According to r2SCAN, tetragonal CrO6VW [P42nm] has a maximum atomic magnetic moment μ_max of 2.38 μB, a magnetization of 0.00 T and a FM stabilisation energy against the most favourable competing order of -11 meV per magnetic atom. According to r2SCAN with spin–orbit coupling, holes in the valence band of monoclinic BiO3Sr (remark: The undoped crystal's own electrons and holes change the coefficient by 10 μV/K or more up to 10¹⁸ per cm³ at 600 K and up to 10¹⁹ at 900 K, and the second set's often at heavier doping and lower temperature too. Those values, of which some even have their sign reversed, hang on the gap, and on giving electrons and holes the same relaxation time. r2SCAN usually makes a gap too narrow. HSE06 gives these bands a gap of 1.06 eV) has a peak relaxation-time-normalized power factor at 300 K of 22 ×10¹⁰ W/(m K² s), a peak relaxation-time-normalized power factor at 600 K of 44 ×10¹⁰ W/(m K² s) and a peak relaxation-time-normalized power factor at 900 K of 56 ×10¹⁰ W/(m K² s). At the HSE06 with spin–orbit coupling level, holes in the valence band of orthorhombic CrMg2N4Sr [Pmn21] shows a 300 K Seebeck coefficient when doped to 1e+18 carriers per cubic centimeter of 595 uV/K, a 300 K Seebeck coefficient when doped to 1e+19 carriers per cubic centimeter of 398 uV/K, a 300 K Seebeck coefficient when doped to 1e+20 carriers per cubic centimeter of 212 uV/K and a 300 K Seebeck coefficient when doped to 1e+21 carriers per cubic centimeter of 101 uV/K. According to r2SCAN, monoclinic AsB3O6 [C2] has an electron Fröhlich coupling constant of 4.42, an E_b (electron polaron) of 293 meV, a hole polaron coupling constant (Froehlich alpha) of 7.45 and an average ħω_LO of 61 meV. According to r2SCAN with HSE06 band edges, a vacancy on the Zn sublattice (V_Zn) in tetragonal AgGaSe4Zn2 [I-42m] has an E(+2/0) - E_VBM of 0.12 eV, an E_CBM - E(+2/0) of 1.72 eV, an E(0/-1) - E_VBM of 0.30 eV, an E_CBM - E(0/-1) of 1.54 eV, an E(-1/-2) - E_VBM of 0.49 eV and an E_CBM - E(-1/-2) of 1.35 eV. According to r2SCAN, tetragonal Ge3PdSr [I4mm] has a resistivity at 300 K with current parallel to a of 18 μΩ-cm and a resistivity ρ_c at T = 300 K of 34 μΩ-cm. According to r2SCAN, monoclinic P2Sc6Se3Te [C2/m] has a density of states at the Fermi level with spin-orbit coupling of 0.35 per eV per atom. According to r2SCAN+rVV10 with HSE06 band edges, a vacancy on the Se sublattice (V_Se) in β-SeSn (defect formation energy minimized over growth conditions) (remark: further charges may be stable; By its imaginary polar vibration the perfect crystal would distort at 0 K, and these numbers are for the undistorted form) has a formation energy with the Fermi level at midgap of 1.26 eV. According to HSE06, monoclinic BiK3Ni2O6 [C2/m] has a largest sphere-integrated Ni moment magnitude of 1.73 μB. According to HSE06+D3, C26H26O2N10S14 [P-1] has a total magnetic moment per atom of 0.0 μB per atom. At the r2SCAN level, orthorhombic MgO4Sc2 [Pnma] shows a formation energy of -3.4 eV per atom. At the r2SCAN level, rhombohedral Al2Mo3O12 [R-3c] shows a formation energy of -2.5 eV per atom. At the r2SCAN level, tetragonal Bi2Li8Te [I4/mmm] shows a formation energy of -0.8 eV per atom. At the r2SCAN+rVV10 level, monoclinic Cd2Fr2Te3 [C2/m] shows a V/N of 42 Å³ per atom. At the r2SCAN level, orthorhombic GdO4Sr2 [Pbam] shows an average phonon frequency of the Sr atoms of 143 1/cm, an average phonon frequency of the Gd atoms of 135 1/cm and an average phonon frequency of the O atoms of 320 1/cm. According to HSE06, the vacancy-Ta pair (V_S–Ta_Mo) in molybdenite (MoS2) [P63/mmc] has a binding energy E_b (energy released on pairing) for Fermi level at the valence band maximum of 0.05 eV, a binding energy E_b (energy released on pairing) for Fermi level in the middle of the gap of 0.05 eV, a binding energy E_b (energy released on pairing) for Fermi level at the conduction band minimum of -0.54 eV and a binding energy E_b (energy released on pairing) for neutral pair from neutral constituents of 0.05 eV.